DFT results

Crystal & Symmetry & Functional & Remark & Result \\
\hline
MnVS4 & Cmmm & PBE & doubtful & volume of the unit cell (Z = 2) 209.8 Å³ \\
Ba2SbSnP & P21/m & LDA & - & cell volume V 355.4 Å³; number of atoms in the cell 10; volume per atom 35.54 Å³ \\